Calculated properties

Crystal; Space group; Method; Result
VS; Pnma; GGA-PBE; "volume of the unit cell 108.5 Å³; number of formula units Z 4"
trigonal K₄Zr₅O₁₂; P3̄m1, No. 164; r²SCAN; "unit cell volume (21 atoms) 307.9 Å³; volume per atom 14.66 Å³"
AgBiS2; R3m; GGA-PBEsol; "cell volume (hexagonal axes) 311.7 Å³; number of atoms in the cell 12"
SiCl2; C2/m; r2SCAN+D4; "conventional cell volume (24 atoms) 732.2 Å³; volume per atom 30.51 Å³"
orthorhombic LiY₂Sn₆; Cmmm, No. 65; r²SCAN; "unit cell volume (Z = 2) 448.6 Å³; volume per atom 24.92 Å³"
rhombohedral Y₂NS; R3m, No. 160; r²SCAN; "volume of the conventional unit cell (hexagonal axes, Z = 3) 215.2 Å³; volume per atom 17.93 Å³"
cubic Zr₃Cd₂O; P4₁32, No. 213; r2SCAN+rVV10; "conventional cell volume 423.8 Å³; number of formula units Z 4"
cubic Hf₃TiC₄; Pm3̄m, No. 221; r²SCAN; "volume of the unit cell 95.76 Å³; number of formula units Z 1"